Computed values

Calculations on CaIn8Rh4 in I4/mmm, No. 139 with DFT (r2SCAN) yield a spectral extent of optical hyperbolicity of 0.00 eV and a ⟨ε2^inter⟩ (800–2500 nm) of 35.
With r²SCAN+U, we obtain for Mo2O4Zn in Fd-3m, No. 227 an average vibrational frequency of the zinc atoms of 182 cm⁻¹, an average vibrational frequency of the molybdenum atoms of 220 cm⁻¹ and an average vibrational frequency of the oxygen atoms of 459 cm⁻¹.